Computed values

Crystal & Method & Fermi level at 300 K [eV] & Acceptor level [eV] \\
\hline
GaN (dopant: Mg, doping density: 10^15.2/cm³, growth: 1000 °C at anion share 1) & r²SCAN & 0.287 & 0.218 \\